Simulation summary

Calculations on Li₃Pb₂Br₇ (Cmc2₁, no. 36) with r2SCAN+rVV10 yield a lead electric field gradient (Vzz) of -5.54 ×10²¹ V/m² and an electric field gradient asymmetry η at the lead nucleus of 0.91.